Formula, Space group, Method, Volume [A^3/atom]
Sc2SnGe, C2/m, r2SCAN meta-GGA, 21.4